Calculated properties

1. chalcopyrite magnesium germanium arsenide, electrons in the conduction band: PBEsol on HSE06 bands drift mobility at 300 K (a) 3600 cm²/(V s), drift mobility at 300 K (c) 4100 cm²/(V s)